r2SCAN+U run on Rb2U3WO12 [C2/m] finished: theoretical energy band gap = 1.5 eV
r2SCAN+U run on TiFeO3 [Cc] finished: compression modulus = 178 GPa; vs experiment: TiFeO3 (ilmenite, R-3): bulk modulus = 170 GPa
r2SCAN+rVV10 run on Ca4GeSe5 [I4] finished: electron effective mass in the ab plane = 0.47 mₑ, m_e*[001] = 0.40 mₑ
r2SCAN+U run on Ni(NO3)2 [Pa-3] finished: avg. Bader charge (Ni) = 1.44 e, avg. Bader charge (N) = 0.93 e, avg. Bader charge (O) = -0.55 e